[r2SCAN+rVV10] FeTe2V in Pmna: interlayer spacing in the crystal = 7.27 Å, closest interlayer contact distance = 4.01 Å
[HSE06] In2Se3Sn in P2_1/m: calculated E_g = 0.8 eV
[r2SCAN] AlCaNY2 in P4/mmm: 4d-projected electron count per Y site in the occupied bands = 1.8, yttrium 4d band centre (filled states only, Fermi level at zero) = -1.94 eV, 3p-projected electron count per Al site in the occupied bands = 2.9, aluminum 3p band centre (filled states only, Fermi level at zero) = -1.03 eV, 2p-projected electron count per N site in the occupied bands = 4.4, nitrogen 2p band centre (filled states only, Fermi level at zero) = -3.14 eV
[r2SCAN+U shifted to the HSE06 gap] YUCl6 in R-3: ordinary index n_o at 589 nm (E ⊥ c) = 1.85, refractive index n_c at 589 nm = 1.87
[r2SCAN] CuIrRh3 in P-1: imaginary part of the interband dielectric function at 0.5 eV = 218, imaginary part of the interband dielectric function at 0.75 eV = 159, imaginary part of the interband dielectric function at 1 eV = 123, imaginary part of the interband dielectric function at 1.25 eV = 91, imaginary part of the interband dielectric function at 1.5 eV = 62, imaginary part of the interband dielectric function at 2 eV = 32
[r2SCAN] C3GaNSi3(10-1) surface in Pm, outermost layer C, subsurface Si: work function = 6.0 eV
[Boltzmann equation in r2SCAN+rVV10] Cu2ZnGe5P8 in P-4, temperature: 300: average κ_lat (r2SCAN+vdW, 300 K) = 40.5 W/m·K, lattice thermal conductivity along the least conductive direction at 300 K (BTE, r2SCAN) = 38.15 W/m·K, anisotropy factor κ_lat(max)/κ_lat(min) at T = 300 K from the BTE with the r2SCAN meta-GGA = 1.09, average phonon linewidth-to-frequency ratio at 300 K from the Boltzmann transport equation with r2SCAN = 0.59 %
[PET-OMat-S (machine-learned potential)] B4Hf3 in Immm: enthalpy of formation = -0.8 eV atom⁻¹